compound  space group  functional  result
orthorhombic Al$_{2}$PAs  Pmn2$_{1}$  PET-OMat-S (machine-learned potential)  unit-cell volume 177.1 Å³; number of formula units Z 2; volume per atom 22.14 Å³
tetragonal Sn$_{2}$Sc$_{2}$Ba$_{2}$O  I4/mmm  r²SCAN  cell volume 388.7 Å³; number of formula units Z 2; volume per atom 27.76 Å³
monoclinic Ta$_{13}$O$_{33}$  P2/m  r²SCAN  unit-cell volume (46 atoms) 565.8 Å³; volume per atom 12.30 Å³
monoclinic Ga$_{2}$In$_{2}$Se$_{3}$Te$_{3}$  P2/m  rev-vdW-DF2  volume of the conventional unit cell 268.7 Å³; number of formula units Z 1; volume per atom 26.87 Å³